formula; symmetry; functional; bulk modulus B_0 [GPa]
Na2SiO2(OH)2·4H2O; P-1, #2; r2SCAN+rVV10; 39
Ni4In5Sn3; P-43m, #215; DFT (PBEsol); 97